DFT results

HSE predicts that a C–Mg defect pair (C_N–Mg_Al) in wurtzite AlN (space group P63mc) has a metastable transition level above valence band (+3/+2) of 0.72 eV, a metastable transition level below conduction band (+3/+2) of 4.88 eV, a metastable transition level above valence band (+2/+1) of 1.19 eV, a metastable transition level below conduction band (+2/+1) of 4.41 eV, a metastable transition level above valence band (+1/0) of 0.49 eV and a metastable transition level below conduction band (+1/0) of 5.11 eV.
r²SCAN gives Ti4GeSi (space group P4/mcc) (remark: metallic, and in good metals electrons carry most of the heat) a bulk over shear modulus of 1.37, a longitudinal sound speed of 7.44 km/s, a transverse sound speed of 4.53 km/s, a mean sound speed of 5.00 km/s, a Debye temperature of 594 K and a minimum lattice thermal conductivity of 1.5 W/(m K).
r²SCAN+rVV10 gives P4/mcc NbTe4(100) on I-42m Zr3GeO8(101) (remark: this method failed a lab check: work of separation) a work of separation of 0.44 J/m².
r²SCAN predicts that Ca5Ag4Ge (space group P4/mmm) has a plasma frequency of 5.17 eV, a rms Fermi velocity of 6.40 ×10⁵ m/s, a resistivity times mean free path of 13.1 ×10⁻¹⁶ Ω m², a lowest plasma frequency of 3.55 eV, a highest plasma frequency of 5.81 eV and a resistivity times mean free path along best axis of 10.3 ×10⁻¹⁶ Ω m².
rSCAN gives Ge3Si (space group Pmma) (+3% biaxial strain in (010), no Poisson relaxation) (remark: doubtful: the gap is so narrow that the bands may be crossed or inverted) a calculated smallest direct gap of 0.349 eV.
r²SCAN gives Ti2WGa (space group P4/mmm) a bulk modulus of 160 GPa.
optB88-vdW predicts that La3FeSb (space group P4mm) has a lowest optical phonon at the zone centre (negative if imaginary) of 45.41 cm⁻¹.
r²SCAN gives VPt6In (space group P4/mmm) a net magnetic moment of 0.0 μB/atom.
r²SCAN gives Y3NbCo8 (space group R3m) a plasma frequency of 2.54 eV, a rms Fermi velocity of 2.07 ×10⁵ m/s, a resistivity times mean free path of 18.0 ×10⁻¹⁶ Ω m², a lowest plasma frequency of 2.23 eV, a highest plasma frequency of 2.68 eV and a resistivity times mean free path along best axis of 16.5 ×10⁻¹⁶ Ω m².
r²SCAN predicts that In8N7Sb (space group P-4m2) has an elastic constant C44 of 63.57 GPa, a Poisson's ratio (Hill average) of 0.328, a Vickers hardness (empirical estimate) of 6.698 GPa, a longitudinal speed of sound in a polycrystal of 5.053 km/s, a transverse speed of sound in a polycrystal of 2.556 km/s and an elastic Debye temperature of 329.2 K.
HSE gives Ti3Mo2Al (space group P4/mmm) (external pressure of 12 GPa) a calculated band gap of 0.0 eV.
PBE0 predicts that a Si–Ta defect pair (Si_Hf–Ta_Hf) in monoclinic HfO2 (space group P21/c) (remark: some electrons of Si_Hf–Ta_Hf(-2) may be the host's own; some electrons of Si_Hf(-2) may be the host's own) has a binding energy (positive if they attract) (Si_Hf(-2) + Ta_Hf(0) → Si_Hf–Ta_Hf(-2)) of 0.11 eV.
r²SCAN gives La2Pt9Al (space group Cmmm) a reflectance (450 nm) of 57 %, a reflectance (550 nm) of 62 %, a reflectance (633 nm) of 63 % and a reflectance (650 nm) of 63 %.
GGA-PBEsol predicts that V3Au2 (space group I4/mmm) has a bulk modulus of 194 GPa.
r²SCAN+rVV10 with HSE06 band edges gives F on O's site in C6H7NO2S (space group Pc) (site 2a at 0.65 0.28 0.61) a zero phonon line (electron capture at charge +1) of 2.56 eV and a classical barrier to nonradiative capture (electron capture at charge +1) of 0.13 eV.
r²SCAN predicts that YbAmO4 (space group R-3m) has a permittivity at 633 nm (ε1) of 5.1 and a permittivity at 633 nm (ε2) of 3.5.
r²SCAN+rVV10 gives Sr2GaN (space group Pnma) a plasma frequency of 1.54 eV, a rms Fermi velocity of 2.48 ×10⁵ m/s, a resistivity times mean free path of 55.4 ×10⁻¹⁶ Ω m², a lowest plasma frequency of 1.38 eV, a highest plasma frequency of 1.69 eV and a resistivity times mean free path along best axis of 52.0 ×10⁻¹⁶ Ω m².
r²SCAN gives Ti4Fe3Pd4Sn4 (space group P-43m) (remark: the magnetic order is undecided) a net magnetic moment of 0.1 μB/atom.
GGA-PBEsol gives BaFeSbO6 (space group P312) (in the unit cell of BaRuSbO6) a largest spin moment on one atom of 2.302 μB and a median energy of the optical transitions of 3.298 eV.
r²SCAN gives FeNi4Rh (space group P6/mmm) a colour CIELAB (L*) of 85, a colour CIELAB (a*) of 0.00, a colour CIELAB (b*) of -1 and a colour CIELAB (C*) of 1.
r²SCAN predicts that La2Lu2PSbBi2 (space group P2/m) has a volume of 31 Å³/atom.
r²SCAN predicts that Y2ScAg6 (space group C2/m) has a plasma frequency of 3.10 eV, a rms Fermi velocity of 3.84 ×10⁵ m/s, a resistivity times mean free path of 21.6 ×10⁻¹⁶ Ω m², a lowest plasma frequency of 2.85 eV, a highest plasma frequency of 3.30 eV and a resistivity times mean free path along best axis of 20.0 ×10⁻¹⁶ Ω m².
r²SCAN+rVV10 gives K4GaBr7 (space group C2) a mean Bader basin volume (K) of 22.3 Å³, a mean Bader basin volume (Ga) of 12.2 Å³ and a mean Bader basin volume (Br) of 42.1 Å³.
r²SCAN gives SrSnTeO6 (space group P312) a largest longitudinal e of 0.17 C/m², a largest longitudinal d of 1.4 pC/N, a largest shear d of 2.8 pC/N, a size of hydrostatic d of 0.0 pC/N, a largest longitudinal g of 16.2 mV m/N and a largest thickness coupling k2 of 0.1 %.